Simulation summary

r2SCAN gives Y2Ir6B in Fm-3m a volume of the unit cell (36 atoms) of 551.9 Å³ and a volume per atom of 15.33 Å³. PET-OMat-S (machine-learned potential) predicts that SnGe5Si2 in R3m has a volume of the unit cell (hexagonal axes) of 586.8 Å³, a number of atoms in the cell of 24 and a volume per atom of 24.45 Å³.